Computed values

## SnGe (Pmma)
TM results
density of states within about 0.2 eV of the Fermi energy: 0.082 states/eV per atom